Task: estimate the r²SCAN result for Mn2CoZn (P4mm).
Answer: wavelength of the reflectance dip 460 nm and reflectance at the dip minimum 48 %